{"formula": "Ba₃AgAuO₅", "sg": "No. 15", "xc": "r2SCAN", "volume of the conventional unit cell [Å³]": 714.8, "number of atoms in the cell": 40}
{"formula": "GaBi", "sg": "P4/mmm", "xc": "PET-MAD-S 1.6 (machine-learned potential)", "volume of the conventional unit cell [Å³]": 52.22, "number of atoms in the cell": 2}
{"formula": "Rb₂CaFeH₆", "sg": "No. 225", "xc": "PBE", "volume of the conventional unit cell [Å³]": 535.6, "number of formula units Z": 4}
{"formula": "Ni₃MnO₄", "sg": "No. 65", "xc": "HSE06", "volume of the conventional unit cell (16 atoms) [Å³]": 152.0}
{"formula": "KMo₃O₈", "sg": "No. 15", "xc": "r²SCAN+U", "volume of the conventional unit cell (Z = 4) [Å³]": 829.9}
{"formula": "SnGeCO", "sg": "No. 160", "xc": "PBE+D3(BJ)", "volume of the conventional unit cell (hexagonal axes) [Å³]": 180.8, "number of atoms in the cell": 12}
{"formula": "Mg6Pt3Sn", "sg": "P4/mmm", "xc": "r2SCAN", "volume of the conventional unit cell [Å³]": 179.1, "number of formula units Z": 1}
{"formula": "cadmium sulphide", "sg": "No. 187", "xc": "optB88-vdW", "volume of the conventional unit cell [Å³]": 42.91, "number of formula units Z": 1, "volume per atom [Å³]": 21.45}
{"formula": "Er₄Sb₃", "sg": "No. 220", "xc": "r²SCAN+rVV10", "volume of the conventional unit cell (28 atoms) [Å³]": 740.9}
{"formula": "Zr₂TcRu", "sg": "No. 225", "xc": "r2SCAN", "volume of the conventional unit cell [Å³]": 278.6, "number of atoms in the cell": 16, "volume per atom [Å³]": 17.41}
{"formula": "Be5Si3", "sg": "P63/mmc", "xc": "PBEsol", "volume of the conventional unit cell [Å³]": 198.1, "number of atoms in the cell": 16}
{"formula": "KTlCl₂", "sg": "No. 123", "xc": "r²SCAN+rVV10", "volume of the conventional unit cell [Å³]": 106.8, "number of atoms in the cell": 4}
{"formula": "SrCoGa3", "sg": "P63/mmc", "xc": "r2SCAN", "volume of the conventional unit cell (Z = 4) [Å³]": 382.4, "volume per atom [Å³]": 19.12}
{"formula": "Ba₃YSn₂O₉", "sg": "No. 164", "xc": "r2SCAN", "volume of the conventional unit cell (15 atoms) [Å³]": 226.3}
{"formula": "BeZnGe₂P₂As₂", "sg": "No. 1", "xc": "LDA", "volume of the conventional unit cell (Z = 1) [Å³]": 153.5}
{"formula": "Fe2C", "sg": "Pnnm", "xc": "r2SCAN", "volume of the conventional unit cell (6 atoms) [Å³]": 56.76}